Simulation summary

When a Hf2VN3(10-10) slab in P-3m1 (5.4 Å thin film) is calculated with r2SCAN (remark: doubtful), the work function is 3.52 eV.
We ran r2SCAN on a PrCuSn2(010) slab in Cmcm (Sn-terminated, with Pr beneath) and found that its work function is 4.83 eV.
We ran r2SCAN on a L12-ordered CoPt3(111) slab and found that its work function is 5.30 eV.
When the (103) surface of CaPd5P2 in Immm is calculated with r2SCAN, the work function is 4.50 eV.
We ran r2SCAN on a ScCo3C(111) slab in Pm-3m (terminated by half a layer of C, with ScCo3 beneath) and found that its work function is 4.24 eV.
When a Mg4Pt3Au(001) slab in P4/mmm (Au-terminated, with Mg beneath) is calculated with r2SCAN, the work function is 4.67 eV.
When an ordered Sc2In0.5Ga0.5N(11-20) slab in P-6m2 (8.0 Å thin film) is calculated with LDA, the work function is 3.03 eV.
When a La6Mg23Sb(100) slab in Fm-3m (terminated by 4 Mg, with La4Mg3Sb beneath) is calculated with r2SCAN, the work function is 3.71 eV.
We ran LDA on a SrAl2H2(11-20) slab in P-3m1 (13.5 Å thin film) and found that its work function is 3.95 eV.
When a Sm4TaN5(101) slab in C2/m is calculated with r2SCAN, the work function is 1.72 eV.
When a (101)-oriented surface of Nb2O3 (niobium sesquioxide) in C2/c is calculated with r2SCAN, the work function is 4.27 eV.
When a TmMn12(101) slab in I-4m2 (terminated by half a layer of Mn, with TmMn2 beneath) is calculated with r2SCAN, the work function is 3.85 eV.
When a ScRh2In(116) slab in I4/mmm is calculated with r2SCAN, the work function is 3.98 eV.
When the (101) surface of Hf2Zn in I4/mmm (ending in Hf over Hf) is calculated with r2SCAN, the work function is 3.70 eV.
When a Sr3Ni4Ge4(100) slab in Immm (Sr3Ni4Ge4-terminated, with Sr3Ni4Ge4 beneath) is calculated with r2SCAN, the work function is 3.38 eV.
We ran HSE06 on an ordered Hf0.25Ti0.75As0.5P0.5(11-20) slab in P3m1 (3.6 Å thin film) and found that its work function is 4.81 eV.
When an YZrB4(0001) slab in P6/mmm is calculated with r2SCAN, the work function is 3.12 eV.
We ran r2SCAN on a Tb2CuAl(110) slab in P4/mmm and found that its work function is 3.35 eV.
We ran HSE06 on a CaNiGa2(001) slab in Cmcm (10.3 Å thin film) and found that its work function is 4.04 eV.
We ran PBEsol on a SrMgGa4(11-20) slab in P-6m2 (4.4 Å thin film) and found that its work function is 3.73 eV.
When a (110) film of MgY2Ag (about 10 Å thick, with Cd for the outermost Ag) is calculated with HSE06, the work function is 3.78 eV.
We ran r2SCAN on a L12 Ni3Pt(110) slab and found that its work function is 4.58 eV.
When a Bi2Te3-type diindium tritelluride(0001) slab in R-3m is calculated with r²SCAN+rVV10, the work function is 5.54 eV.
When a Nd3WCr2B12(223) slab in Cmmm is calculated with r2SCAN, the work function is 3.73 eV.
We ran TASK on the (11-20) surface of Rb2NaMnH6 in P-3m1 (5.9 Å film) (remark: doubtful) and found that its work function is 1.10 eV.
When a Nb5Al(010) slab in Cmmm (6.8 Å thin film) is calculated with BEEF-vdW, the work function is 4.93 eV.
We ran r2SCAN on an Y2Pd2In(110) slab in P4/mbm (Y-terminated, with 2 In beneath) and found that its work function is 3.45 eV.
We ran BLYP on a VSn(001) slab in I4/mmm (14.8 Å thin film) and found that its work function is 3.89 eV.
When an A15 V3Au(111) slab in Pm-3n (Au-terminated, with 3 V beneath) is calculated with r2SCAN, the work function is 4.19 eV.
When an YSc4Ir5(110) slab in P4/mmm (9.1 Å thin film) is calculated with PBEsol, the work function is 4.08 eV.
When an alpha-cobalt(10-10) slab in P63/mmc is calculated with r2SCAN, the work function is 4.74 eV. In experiments on Co (hcp, P63/mmc), the work function is 5 eV.
We ran r2SCAN on a Ni3Pd2(01-12) slab in R-3m (terminated by half a layer of Ni, with Ni and Pd beneath) and found that its work function is 4.78 eV.